DFT results

crystal	space group	case	functional	remark	result
CsLiMgS2	C2/m	-	r²SCAN+rVV10	-	Li–S nearest-neighbor distance 2.41 Å; Mg–S nearest-neighbor distance 2.44 Å; Cs–S nearest-neighbor distance 3.52 Å
rhombohedral Al$_4$C$_3$	R$\bar{3}$m, No. 166	titanium incorporated on the aluminum sublattice ($\mathrm{Ti_{Al}}$), Wyckoff 6c, x = 0, y = 0, z = 0.13, in the chemical potential limit that most favors the defect	r²SCAN with HSE06 band edges	further charges may be stable	defect formation energy with E$_F$ halfway between the VBM and CBM 1.21 eV
film of P$\bar{6}$m2 NbN (10$\bar{1}$0) on R3m GeTe (11$\bar{2}$0)	-	-	r²SCAN+rVV10	-	d$_{min}$ (film–substrate) 1.98 Å; interfacial dipole energy 0.55 eV
NbMoCr$_4$	F$\bar{4}$3m, No. 216	-	r²SCAN	-	CIELAB lightness L* 84; CIELAB a* -1; b* 1; colour coordinate C* (CIELAB) 1
Na2Sb(SO4)F3	Cmce	-	r²SCAN	-	ΔE$_{hull}$ 0.0 meV atom⁻¹; cohesive energy E$_c$ 4.15 eV/atom; density 3.59 g/cc; ΔE$_f$ with SOC -2.179 eV/atom
Y$_2$In$_3$Si$_2$	C2/m, No. 12	-	r²SCAN	-	Y 4d orbital occupancy per atom 2.3; barycentre of the filled part of the Y 4d band referenced to the Fermi energy -2.46 eV; In 5s orbital occupancy per atom 1.1; barycentre of the filled part of the In 5s band referenced to the Fermi energy -5.67 eV; In 5p orbital occupancy per atom 2.0; barycentre of the filled part of the In 5p band referenced to the Fermi energy -3.68 eV
C2/c Y2SiO5(11-1) on Fm-3m Rh(111)	-	-	r²SCAN+rVV10	this method missed its lab check	zero-frequency relative permittivity of the film's bulk crystal in the out-of-plane direction 11.3; bulk-crystal electronic permittivity of the film material in the film's out-of-plane direction 3.33
Bi$_2$FeTiO$_6$	P1, No. 1	-	r²SCAN+U	-	Ti–O nearest-neighbor distance 1.87 Å; Fe–O nearest-neighbor distance 2.00 Å; Bi–O nearest-neighbor distance 2.20 Å